Simulation summary

With r2SCAN and HSE06, we obtain for CoAlCr4S8 (space group F-43m) an elastic tensor component C11 of 146 GPa, an elastic tensor component C12 of 72.3 GPa and an elastic tensor component C44 of 51.6 GPa. Calculations on BiCo2F9 (space group C2) with r2SCAN+U yield an elastic tensor component C46 of 13.0 GPa. Calculations on C9H10AgNO3 (space group P21) with r2SCAN+rVV10 yield an elastic tensor component C11 of 76.6 GPa, an elastic tensor component C12 of 20.0 GPa, an elastic tensor component C13 of 10.3 GPa, an elastic tensor component C22 of 31.8 GPa, an elastic tensor component C23 of 17.6 GPa and an elastic tensor component C33 of 16.2 GPa. Calculations on SrCa2Ga2Si2 (space group Immm) with r2SCAN meta-GGA yield an elastic tensor component C44 of 36.2 GPa, an elastic tensor component C55 of 42.6 GPa and an elastic tensor component C66 of 41.7 GPa.